Simulation summary

According to r2SCAN+rVV10 with HSE06 band edges, the 2D heterostructure phosphorene/BiOBr (remark: this method failed a lab check: barrier for holes) has a ΔEv (BiOBr relative to phosphorene) of -2.533 eV. At the r2SCAN level, Yb₂O₂(SO₄) [C2/c, No. 15] shows an O 2p electron count per atom (filled states) of 4.9 and a centre of gravity of the occupied O 2p states with respect to the top of the valence band of -3.37 eV. At the PBEsol level, HfNb₃PdIn [P1, No. 1] shows a calculated density of 10.50 g/cc, a mean distance to the closest neighbouring atom of 2.786 Å, a length of lattice vector a of 5.601 Å, a unit cell dimension b of 5.602 Å, a unit cell dimension c of 7.223 Å and a Nb–neighbour distance averaged over the 14 closest atoms of 3.043 Å. According to PBEsol, Pd₃Zn₅ [P4/mmm, No. 123] has a calculated VBM–CBM gap of 0.00 eV. According to r2SCAN, Tl₂HgSiS₄ [I4̄2m, No. 121] has a calculated VBM–CBM gap of 1.49 eV. At the HSE06 level, BaZn₂F₇ [Cmmm, No. 65] shows a calculated single-spin-channel band gap of 7.81 eV. At the PBEsol level, In₃Ga₂PSb₄ [Imm2, No. 44] shows a S-wave velocity of the polycrystalline material of 2.132 km/s and a Debye temperature (elastic) of 227.3 K. According to r2SCAN, PrErS₃ [P2₁/m, No. 11] has a m*_DOS (electrons) of 0.45 m₀, an effective conduction band density of states (300 K) of 7.5e+18 cm⁻³, a gap to the next-higher conduction band of 0.21 eV, a valence-band hole effective mass of 0.81 m₀, a hole DOS effective mass of 0.84 m₀ and an effective density of states for holes at T = 300 K of 1.9e+19 cm⁻³. According to r2SCAN+rVV10, Rb4BiPu3Se8 [R-3m] has a calculated VBM–CBM gap of 0.91 eV. According to r2SCAN with HSE06 band edges, a Mn-for-Ge substitution in In₂GeS₄ [Pnma, No. 62] (in the growth that favours it most) has a formation energy at the VBM for charge state -1 of 2.31 eV. At the HSE06 level, Ba substituting for Sr in Sr2CaPt7Si2 [C2/m] (1 in 6) shows a near-Fermi-level density of states (DOS, window half-width ≈ 0.4 eV) of 0.284 states/eV per atom. At the r2SCAN level, HfZr₂Pd [P4/mmm, No. 123] shows a nearest-neighbour Zr–Pd distance of 2.90 Å and a nearest-neighbour Hf–Zr distance of 3.11 Å. According to r2SCAN, Tb₄FeGa₁₂ [Im3̄m, No. 229] has a site-projected moment m(Fe), neglecting 4f moments of 2.39 Bohr magnetons. At the HSE06 level, neutral Sc on the Mg site in ordered Mg₀.₅Zn₀.₅Sc [P4/mmm, No. 123] (32-atom cell) shows a near-Fermi-level density of states (DOS, window half-width ≈ 0.4 eV) of 0.703 states/eV per atom. At the r2SCAN+U level, FeSe₂O₅ [C2/c, No. 15] shows a cell volume per atom of 13.8 Å³ per atom. According to r2SCAN, FeCoSi [P-3m1] has a formation energy of -0.35 eV atom⁻¹.